ZrGeTe₃Se [P2₁/m, No. 11], temperature: 300, carriers: holes, doping: 18 by strained cells' stresses (r2SCAN+rVV10) => longitudinal modulus, as AMSET was given it 47 GPa